Simulation summary

According to DFT-r2SCAN, monoclinic Ni5As (space group C2/m) has a B_0 of 196 GPa.
According to DFT-r2SCAN, orthorhombic ordered Zr0.1875Ti0.8125 (space group Amm2) has a B_0 of 110 GPa.
At the DFT-r2SCAN level, rhombohedral MgAl4N4 (space group R-3m) shows a B_0 of 171 GPa.
At the r2SCAN+rVV10 level, monoclinic CrV2Te6 (space group C2/m) shows a B_0 of 35 GPa.